Computed values

r2SCAN gives Pd6AgSn intermetallic (space group P4/mmm) a volume of the unit cell (8 atoms) of 125.9 Å³.